{"formula": "rhombohedral Ni6Sc2B", "sg": "No. 166", "xc": "r²SCAN", "reflectivity at 450 nm [%]": 51, "reflectivity at 550 nm [%]": 57, "reflectivity at 633 nm [%]": 61, "reflectivity at 650 nm [%]": 62}
{"formula": "monoclinic Sn4SbTe2Se", "sg": "No. 10", "xc": "r2SCAN+rVV10", "reflectivity at 450 nm [%]": 72, "reflectivity at 550 nm [%]": 71, "reflectivity at 633 nm [%]": 73, "reflectivity at 650 nm [%]": 73}
{"formula": "monoclinic ZnMg3Ba", "sg": "No. 11", "xc": "r²SCAN", "reflectivity at 450 nm [%]": 66, "reflectivity at 550 nm [%]": 68, "reflectivity at 633 nm [%]": 69, "reflectivity at 650 nm [%]": 68}
{"formula": "hexagonal NiHf5Sb3", "sg": "No. 193", "xc": "r²SCAN", "reflectivity at 450 nm [%]": 46, "reflectivity at 550 nm [%]": 52, "reflectivity at 633 nm [%]": 52, "reflectivity at 650 nm [%]": 51}